According to r2SCAN with the RPA's correction, a neutral Pt vacancy (VPt) in LaPd<sub>2</sub>Pt<sub>3</sub> (P6/mmm) has a Pt vacancy formation energy with RPA correction of 2.07 eV.